Computed values

1. Al2Ba2Ir (#166): r2SCAN N_5d(EF) of Ba in states/(eV·Ba atom) 0.72, N_5d(EF) of Ir in states/(eV·Ir atom) 0.37, N_3p(EF) of Al in states/(eV·Al atom) 0.34
2. WMn8Ru3 (P3m1): r2SCAN average Bader volume of W 16.4 Å³, average Bader volume of Mn 10.8 Å³, average Bader volume of Ru 16.9 Å³